| crystal | symmetry | theory | result |
|---|---|---|---|
| TiNbC2 | P4/mmm | r2SCAN meta-GGA | mean Bader charge (Ti) 1.77 e; mean Bader charge (Nb) 1.91 e; mean Bader charge (C) -1.84 e |
| Ti6Bi2N | P-3m1 | r2SCAN meta-GGA | mean Bader charge (Ti) 0.83 e; mean Bader charge (Bi) -1.50 e; mean Bader charge (N) -1.96 e |
| FeSnF6 | P-1 | r2SCAN+U | mean Bader charge (Fe) 1.66 e; mean Bader charge (Sn) 2.86 e; mean Bader charge (F) -0.75 e |
| tantalum tungsten oxide Ta2W2O11 | C2, no. 5 | r2SCAN meta-GGA | mean Bader charge (Ta) 2.98 e; mean Bader charge (W) 3.18 e; mean Bader charge (O) -1.12 e |
| stannite Cu2CoSnS4 | - | r2SCAN meta-GGA | mean Bader charge (Cu) 0.55 e; mean Bader charge (Co) 0.89 e; mean Bader charge (Sn) 1.50 e; mean Bader charge (S) -0.87 e |
| cesium plutonium bromide CsPuBr6 | R-3m, no. 166 | r2SCAN+U | mean Bader charge (Cs) 0.88 e; mean Bader charge (Pu) 2.06 e; mean Bader charge (Br) -0.49 e |
| intermetallic Sc2CoSn2 | Ibam, no. 72 | r2SCAN meta-GGA | mean Bader charge (Sc) 1.47 e; mean Bader charge (Co) -0.94 e; mean Bader charge (Sn) -1.00 e |
| Ca3PtCu3 | C2/m | r2SCAN meta-GGA | mean Bader charge (Ca) 1.35 e; mean Bader charge (Pt) -1.47 e; mean Bader charge (Cu) -0.85 e |
| Tl3Cu2Br2Cl5 | I4/mmm, no. 139 | r2SCAN+U+rVV10 | mean Bader charge (Tl) 0.76 e; mean Bader charge (Cu) 0.91 e; mean Bader charge (Br) -0.54 e; mean Bader charge (Cl) -0.60 e |
| PdSbAs2 | C2/m | r2SCAN meta-GGA | mean Bader charge (Pd) -0.30 e; mean Bader charge (Sb) 0.47 e; mean Bader charge (As) -0.09 e |
| P3Te2O12 | R-3, no. 148 | r2SCAN meta-GGA | mean Bader charge (P) 3.87 e; mean Bader charge (Te) 2.82 e; mean Bader charge (O) -1.44 e |
| CsRbZrF6 | P-31c | r2SCAN meta-GGA | mean Bader charge (Cs) 0.95 e; mean Bader charge (Rb) 0.93 e; mean Bader charge (Zr) 2.86 e; mean Bader charge (F) -0.79 e |
| intermetallic Ru3Ga2Al | Cmmm, no. 65 | r2SCAN meta-GGA | mean Bader charge (Ru) -1.04 e; mean Bader charge (Ga) 0.52 e; mean Bader charge (Al) 2.07 e |
| intermetallic V2Mn3Ga3 | Immm, no. 71 | r2SCAN meta-GGA | mean Bader charge (V) 0.52 e; mean Bader charge (Mn) 0.15 e; mean Bader charge (Ga) -0.50 e |
| lithium manganese chromium fluoride LiMnCrF6 | P-31c, no. 163 | r2SCAN+U | mean Bader charge (Li) 0.94 e; mean Bader charge (Mn) 1.65 e; mean Bader charge (Cr) 2.04 e; mean Bader charge (F) -0.77 e |
| intermetallic Mg6Zn5 | C2/m, no. 12 | r2SCAN meta-GGA | mean Bader charge (Mg) 1.48 e; mean Bader charge (Zn) -1.78 e |
| NbFeRuSn | F-43m | r2SCAN meta-GGA | mean Bader charge (Nb) 1.07 e; mean Bader charge (Fe) -0.10 e; mean Bader charge (Ru) -1.07 e; mean Bader charge (Sn) 0.10 e |
| Ta6W5Al | Immm | r2SCAN meta-GGA | mean Bader charge (Ta) 0.63 e; mean Bader charge (W) -0.82 e; mean Bader charge (Al) 0.34 e |
| cesium chromium selenide Cs3CrSe4 | Aem2, no. 39 | r2SCAN+rVV10 | mean Bader charge (Cs) 0.78 e; mean Bader charge (Cr) 1.21 e; mean Bader charge (Se) -0.89 e |
| calcium silver oxide CaAgO2 | Cmme, no. 67 | r2SCAN meta-GGA | mean Bader charge (Ag) 0.83 e; mean Bader charge (Ca) 1.57 e; mean Bader charge (O) -1.20 e |
| Sn2P2S6 | R-3, no. 148 | r2SCAN+rVV10 | mean Bader charge (Sn) 1.10 e; mean Bader charge (P) 1.27 e; mean Bader charge (S) -0.79 e |
| intermetallic Y3Bi | P42/n, no. 86 | r2SCAN+rVV10 | mean Bader charge (Y) 0.75 e; mean Bader charge (Bi) -2.21 e |
| BaPdZrSe3 | P21/m | r2SCAN+rVV10 | mean Bader charge (Ba) 1.41 e; mean Bader charge (Pd) -0.23 e; mean Bader charge (Zr) 1.96 e; mean Bader charge (Se) -1.05 e |
| rubidium indium actinium chloride RbIn2AcCl6 | R3, no. 146 | r2SCAN+rVV10 | mean Bader charge (Rb) 0.86 e; mean Bader charge (In) 0.78 e; mean Bader charge (Ac) 2.25 e; mean Bader charge (Cl) -0.78 e |